ScNbO4 (scandium niobate) (space group Pnc2), point defect H(i)
functional: DD-RSH-CAM
transition level above valence band (+1/0): 4.71 eV
transition level below conduction band (+1/0): 1.20 eV

CaMgSe2 (space group R-3m), electron self-trapping
functional: DFT (r2SCAN)
remark: no self-trapped carrier was found
trapping energy: 0.00 eV

P63/mmc CuAlO2(10-10) on Fd-3m MgAl2O4(100)
functional: r2SCAN+rVV10
shortest distance across: 1.81 Å

karrooite (magnesium dititanate) (space group Cmcm), point defect O(i)
functional: r2SCAN with HSE06 band edges
remark: further charges may be stable
transition level below conduction band (+3/+2): 4.06 eV
transition level above valence band (+2/+1): 0.85 eV
transition level below conduction band (+2/+1): 3.63 eV
transition level above valence band (+1/0): 1.13 eV
transition level below conduction band (+1/0): 3.36 eV